formula; symmetry; method; Θ_D [K]; measured
A15 Nb3Ge; #223; HSE06+D3; 386; Debye temperature 302 K
1T-HfTe2; #164; r2SCAN meta-GGA; 135; -
phenacite-type Li2MoO4; -; HSEsol; 342; -